Calculated properties

At the a model fitted to full electron-phonon transport (PBEsol, on bands fitted to HSE06's) level, CuSi2P3 (Cc) (remark: not converged) shows a maximum n-type power factor (direction-averaged, from a model fitted to full matrix elements) of 25 μW/(cm K²).

According to a model fitted to full electron-phonon transport (PBEsol, on bands fitted to HSE06's), YAg3Se3 (R-3) (carriers: electrons) has a maximum n-type power factor (direction-averaged, from a model fitted to full matrix elements) of 4.9 μW/(cm K²).